PbZr3O8(001) surface (space group I-42m, No. 121), 2 O termination above 2 Zr, from the bulk band edges / HSE / surface ionization energy: 8.7 eV
1:2 ordered perovskite Ba3MgNb2O9, Li_Mg, at the defect's most favorable μ limit / r²SCAN with HSE06 band edges / formation energy with Fermi level in mid gap: -0.22 eV
Tb2Pt3Ge5 (space group Cmc2_1, No. 36) / r²SCAN+rVV10 / density: 11.63 g/cm³ / energy above competing phases: 36 meV/atom / states at Fermi level: 0.25 per eV per atom
Zr5Sn4 (space group P6_3/mcm, No. 193), neutral V_Sn, 2b site (0, 0, 0), under Sn-rich conditions / r²SCAN / unrelaxed formation energy: 1.16 eV / change of net moment: 0.0 μB